1. Ba4YCuW2O12 (space group P4/mmm, No. 123), n-type carriers: r2SCAN + spin-orbit coupling (remark: The undoped crystal's own electrons and holes change the coefficient by 10 μV/K or more up to 10¹⁹ per cm³ at 300 K, up to 10²⁰ at 600 K and up to 10²⁰ at 900 K, and the second set's often at heavier doping and lower temperature too. Those values hang on the gap, and on giving electrons and holes the same relaxation time. r2SCAN usually makes a gap too narrow. HSE06 gives these bands a gap of 1.37 eV) maximum power factor divided by relaxation time at 300 K 6.5 ×10¹⁰ W/(m K² s), maximum power factor divided by relaxation time at 600 K 9.6 ×10¹⁰ W/(m K² s), maximum power factor divided by relaxation time at 900 K 11 ×10¹⁰ W/(m K² s)
2. SNAS (Sr3Al3NbSi2O14), p-type transport: r2SCAN + spin-orbit coupling maximum power factor divided by relaxation time at 300 K 15 ×10¹⁰ W/(m K² s), maximum power factor divided by relaxation time at 600 K 14 ×10¹⁰ W/(m K² s), maximum power factor divided by relaxation time at 900 K 14 ×10¹⁰ W/(m K² s)
3. SnTa3S6 (tin tantalum sulfide) (space group P6_3/mcm, No. 193), p-type transport: r2SCAN + spin-orbit coupling (remark: The undoped crystal's own electrons and holes change the coefficient by 10 μV/K or more up to 10²¹ per cm³ at 300 K, up to 10²¹ at 600 K and up to 10²¹ at 900 K, and the second set's often at heavier doping and lower temperature too. Those values hang on the overlap, and on giving electrons and holes the same relaxation time. r2SCAN can close a real gap. HSE06 gives these bands no gap) maximum power factor divided by relaxation time at 300 K 1.5 ×10¹⁰ W/(m K² s), maximum power factor divided by relaxation time at 600 K 5.4 ×10¹⁰ W/(m K² s), maximum power factor divided by relaxation time at 900 K 11 ×10¹⁰ W/(m K² s)
4. Ba2SrAl2As4 (barium strontium aluminum arsenide) (space group C2/m, No. 12), n-type carriers: r2SCAN + spin-orbit coupling (remark: The undoped crystal's own electrons and holes change the coefficient by 10 μV/K or more up to 10¹⁸ per cm³ at 600 K and up to 10¹⁹ at 900 K, and the second set's often at heavier doping and lower temperature too. Those values hang on the gap, and on giving electrons and holes the same relaxation time. r2SCAN usually makes a gap too narrow. HSE06 gives these bands a gap of 0.76 eV) maximum power factor divided by relaxation time at 300 K 4.5 ×10¹⁰ W/(m K² s), maximum power factor divided by relaxation time at 600 K 15 ×10¹⁰ W/(m K² s), maximum power factor divided by relaxation time at 900 K 27 ×10¹⁰ W/(m K² s)